trigonal Nb3Ru3Ge2Si (#157) by DFT-r2SCAN => permittivity at 633 nm (ε1) 13, permittivity at 633 nm (ε2) 30
orthorhombic YSBr (#59) by r2SCAN+rVV10 shifted to the HSE06 gap => onset of direct absorption at 1 per μm 4.26 eV, calculated onset above band gap 0.41 eV, onset of direct absorption at 10 per μm 4.38 eV, direct absorption at 589 nm 0.00 per μm, efficiency of an ideal solar cell 0.5 μm thick by direct absorption 0.0 %